With r²SCAN, we obtain for Ag3Au4Al2 in C2/m an electronic DOS at the Fermi energy of 0.25 per eV per atom.